First-principles data

When CuWO4 (No. 2) (T = 300 K) is calculated with r2SCAN, the median group velocity of heat-carrying phonons along the direction of lowest thermal conductivity is 1.5 km s⁻¹ and the median phonon lifetime (heat-carrying modes, minimum-κ direction) is 16 ps. When a neutral vanadium vacancy defect (8-fold site) in V8Ni (No. 139) (simulation box of 27 atoms) is calculated with r2SCAN (remark: doubtful: the result may have an error that comes from the set-up or the analysis), the mean radial displacement of the defect's first coordination shell (positive outward) is -0.060 Å. We ran r2SCAN+U on MnFeSi2O6 (C2/c) and found that its average partial charge on manganese by Bader partitioning is 1.58 e, its average partial charge on iron by Bader partitioning is 1.47 e, its average partial charge on silicon by Bader partitioning is 3.33 e and its average partial charge on oxygen by Bader partitioning is -1.62 e. We ran r2SCAN+U+rVV10 on Cu5AsBr12 (C2/m) (remark: Some of its fitted couplings may be false, so none of these values can be relied on) and found that its Curie-Weiss temperature θCW is -2.2 K. We ran r2SCAN+rVV10 on C13H7ClF3NO2S (No. 2) and found that its hole eff. mass (7° from a) is 6.4 m0 and its hole effective mass mh* at 12° from the b* axis is 8.6 m0. When ordered In2.5Ga0.5S4 (No. 82) is calculated with r2SCAN, the vibrational free energy at 50 K is 30 meV/atom, the vibrational free energy at 100 K is 25 meV/atom, the vibrational free energy at 200 K is 3 meV/atom, the vibrational free energy at 298 K is -30 meV/atom, the vibrational free energy at 600 K is -172 meV/atom and the vibrational free energy at 1000 K is -421 meV/atom. When Mo3WOs2Te8 (No. 1) is calculated with HSE06, the reciprocal of the direction-averaged inverse hole effective mass is 0.465 m0 and the excess enthalpy over a mechanical mixture of P-1 Mo2OsTe4 and P-1 W2OsTe4 is -1.921 meV/atom. When N substituting for S (next to 1 Ga and 3 Rh) in Rh5GaS8 (F222) (1 in 16) is calculated with rMS-RPBEl, the density of electronic states g(E) within roughly 0.4 eV on either side of the Fermi level is 0.386 states/eV per atom.